First-principles data

According to r2SCAN, tetragonal silver manganese aluminum sulfide (Ag₂MnAlS₄) (space group #82) has a spin polarization near the Fermi level of 90.57 % and a largest local magnetic moment (spin contribution) of 4.040 Bohr magnetons. At the PBEsol level, Ru(Cu) in orthorhombic SrCuO₂ (on 1 of 8 sublattice sites) (remark: doubtful) shows a spin polarization near the Fermi level of -16.77 % and a total spin magnetic moment of the cell of 2.728 Bohr magnetons. According to HSE06, the (001) surface of CrCu8 (space group I4/mmm) (3.6 Å film) (remark: doubtful) has a spin polarization near the Fermi level of -39.45 %.